DFT-PBEsol run on WTa (No. 65) finished: softest optical mode frequency at q = 0 (negative if unstable) = 141.4 cm-1
DFT-r2SCAN run on CuRb2F4 (No. 139) finished: density = 4.38 g/cc, signed distance to the hull of all other phases (positive above) = 20 meV per atom, atomisation energy per atom = 3.80 eV/atom
DFT-r2SCAN run on cubic perovskite NbSrO3 (No. 221) finished: minimum plasma energy over polarizations = 4.81 eV, flat-surface solar absorptance = 34 %, luminous transmittance in daylight (200 nm film) = 29 %
DFT-r2SCAN run on In3Ga2ScN6 (No. 12), +1% uniaxial strain along [001] finished: volume per atom = 11.5 A^3/atom